First-principles data

[TPSSh] tetragonal AlBP2 (P-4m2): calculated band gap = 1.30 eV
[r2SCAN meta-GGA] rhombohedral Ag2LaMg2Sn2 (R-3m): mean Bader charge (La) = 1.43 e, mean Bader charge (Mg) = 1.53 e, mean Bader charge (Ag) = -1.07 e, mean Bader charge (Sn) = -1.18 e
[r²SCAN with HSE06 band edges] monoclinic FK5O13Si4Y2 (P21/m), O-site Cl, site 2e at 0.72 0.25 0.49, in the growth that favours it most: formation energy with Fermi level in mid gap = 1.56 eV
[r2SCAN meta-GGA] double perovskite Ba2CdO6W: lowest optical phonon at the zone centre (negative if imaginary) = -73.31 cm⁻¹, mean electronic relative permittivity = 4.435, long-wavelength refractive index (mean over directions) = 2.106, birefringence (extraordinary less ordinary index) = 0.000
[r²SCAN + spin-orbit coupling] trigonal NaO8Se2Tl3 (P-3m1): r2SCAN gap with the coupling = 3.68 eV
[r2SCAN meta-GGA] orthorhombic Co2YZn3 (Imma): energy of formation = -0.19 eV/atom
[HSE06 hybrid DFT] tetragonal CdF6NaZn (P42nm): sizes of the largest moments within atomic spheres (Zn) = 0.24 μB, sizes of the largest moments within atomic spheres (F) = 0.20 μB
[r2SCAN meta-GGA] orthorhombic DyGa2Ni (Cmcm), (021) facet, Dy-terminated, with Ga beneath: work function = 3.62 eV